Calculated properties

La₂YbH₈ (space group Immm) by DFT (r2SCAN) → E_hull 0.0 meV atom⁻¹, energy of cohesion 3.29 eV/atom, total density of states (TDOS) at EF 0.35 per eV per atom, Sommerfeld constant without mass enhancement 9.0 mJ/(mol K²), crystallographic density Dx 6.11 g/cm³, SOC-corrected formation energy -0.696 eV/atom
Er₂Cr₂C₃ (space group C2/m) by DFT (r2SCAN) → E_hull 0.0 meV atom⁻¹, total density of states (TDOS) at EF 0.37 per eV per atom, Sommerfeld constant without mass enhancement 6.09 mJ/(mol K²), crystallographic density Dx 8.59 g/cm³, total magnetic moment μ_tot excluding 4f electrons 0.00 μB per formula unit